DD-r2SCANH run on Pb2AgLiCl6 in No. 146 finished: theoretical band gap = 5.6 eV
HSE06 run on InLi2BS4 in No. 82 finished: theoretical band gap = 4.1 eV
HSE06 run on RhLa3NTe in No. 11 finished: theoretical band gap = 0.0 eV
r²SCAN run on In3RhMg in No. 63 finished: theoretical band gap = 0.0 eV
HSE06 run on chalcopyrite ZnGeAs2 finished: theoretical band gap = 1.1 eV; vs expt.: band gap 1.15 eV
N12-SX run on BiSr2SbO6 in No. 148, at 12 GPa finished: theoretical band gap = 3.7 eV
HSEsol run on ordered Mg0.25Cd0.75Te in No. 115, on the lattice of MgZn3Te4 finished: theoretical band gap = 2.3 eV
PBEsol run on Al2PAs in P-4m2, at 4 GPa finished: theoretical band gap = 1.0 eV
HISS run on InLi6Ba2 in No. 164, +3% uniaxial strain along [0001] finished: theoretical band gap = 0.0 eV
HSE06 run on Fe5O8 in C2/m finished: theoretical band gap = 1.5 eV
HSE06 run on PtMnCdO6 in No. 163 finished: theoretical band gap = 0.2 eV
r2SCAN+rVV10 run on Au3Co in No. 221 (remark: not the ground state) finished: theoretical band gap = 0.0 eV
r²SCAN run on AuRb2Cl in No. 166, (10-10) facet, 5.4 Å film finished: theoretical band gap = 2.9 eV
GW (G0W0@r2SCAN) run on ordered GaAs0.25P0.75 in No. 215 finished: theoretical band gap = 2.1 eV; vs expt.: GaAs0.25P0.75 (alloy, F-43m): band gap 2.12 eV (300 K, indirect, single-crystal epitaxial film, optical measurement)
HSE06+D3 run on C16H8F6O6S2 in No. 2 finished: theoretical band gap = 2.7 eV
r²SCAN run on Zr2HfN in Immm, on the lattice of Zr2TiN finished: theoretical band gap = 0.0 eV
HSE06 run on Pd2ZrTe3 in P21/m finished: theoretical band gap = 0.0 eV
mTASK run on ordered Cs0.5Li0.5Cl in No. 129, (100) facet, 12.1 Å film (remark: doubtful: the cell, or its vacuum, may be too small for this result) finished: theoretical band gap = 6.7 eV
r²SCAN run on Ta2CuZn3 in P63/mmc finished: theoretical band gap = 0.0 eV
HSE06 run on Sr2SiO4 in No. 11 finished: theoretical band gap = 5.9 eV
r²SCAN run on Sn2AlZr5 in No. 140 finished: theoretical band gap = 0.0 eV
PBEsol run on YPt3Be2 in P6/mmm finished: theoretical band gap = 0.0 eV
r²SCAN run on Sr2Ni4Ga3 in Cmce finished: theoretical band gap = 0.0 eV
HSE06 run on NpSr2Rb2S6 in No. 12 finished: theoretical band gap = 1.7 eV
GW (G0W0@HSE06) run on Mg4KSb3 in No. 166 finished: theoretical band gap = 1.6 eV
HSE06 run on Mg3CuO4 in No. 65 finished: theoretical band gap = 2.8 eV
HSE12 run on Rh2Nb in No. 227 finished: theoretical band gap = 0.0 eV
SCAN run on AlB2PAs2 in No. 44 finished: theoretical band gap = 1.0 eV
r2SCAN+U run on low-temperature 2H-MnBaO3 finished: theoretical band gap = 2.9 eV
M08-HX run on GaBP2 in P3m1, -0.8% biaxial strain in the (11-20) plane finished: theoretical band gap = 2.8 eV
HSE06 run on TaHf12Sr4TlO32 in No. 1 finished: theoretical band gap = 4.8 eV
HSE06 run on AgIn0.5Al0.5Te2 in No. 122, chemically disordered alloy finished: theoretical band gap = 1.5 eV